DFT results

- Zr2TiSiO8 (space group No. 35): DFT-PBEsol conventional cell volume (24 atoms) 260.0 Å³, volume per atom 10.83 Å³
- In2TeSe (space group No. 160): PBE+D3(BJ) conventional cell volume (hexagonal axes) 381.2 Å³, number of formula units Z 3
- Ca2ScSbO6 (space group No. 225): DFT-r2SCAN volume of the conventional unit cell 508.9 Å³, number of atoms in the cell 40
- Ti2AlAs (space group No. 44): DFT-PBE unit cell volume (Z = 2) 134.1 Å³
- PuP (space group Fm-3m): PET-OMat-S (machine-learned potential) unit-cell volume 180.8 Å³, number of atoms in the cell 8, volume per atom 22.60 Å³
- Pd2RuPtGe4 (space group No. 6): DFT-PBEsol unit cell volume (Z = 1) 124.9 Å³
- CrHfCN (space group No. 8): DFT-PBE unit cell volume (Z = 2) 85.22 Å³
- Mo2RhNi5 (space group Amm2): PET-OMat-S (machine-learned potential) unit-cell volume 196.6 Å³, number of formula units Z 2, volume per atom 12.29 Å³
- lonsdaleite silicon: PW91 cell volume 81.74 Å³, number of atoms in the cell 4
- Ta4Pt (space group No. 69): MS-PBEl unit-cell volume (Z = 4) 342.4 Å³
- NbSiBi (space group No. 129): DFT-HSE06 unit-cell volume (Z = 2) 115.1 Å³
- CrSnF6 (space group No. 139): r2SCAN+U conventional cell volume 267.5 Å³, number of formula units Z 2
- CeLaTa2S2 (space group No. 99): DFT-PBE cell volume 144.7 Å³, number of atoms in the cell 6, volume per atom 24.11 Å³
- Zn2Ga2O5 (space group P-1): DFT-r2SCAN unit cell volume (Z = 4) 376.9 Å³, volume per atom 10.47 Å³
- Zr2B (space group No. 166): DFT-r2SCAN cell volume (hexagonal axes, Z = 6) 306.4 Å³, volume per atom 17.02 Å³
- MgHN (space group No. 40): DFT-HSE06 conventional cell volume (Z = 4) 114.3 Å³